{"formula": "CrLi5O4", "sg": "P2/m", "xc": "r2SCAN+U", "largest spin moment within a sphere [μB]": 2.46}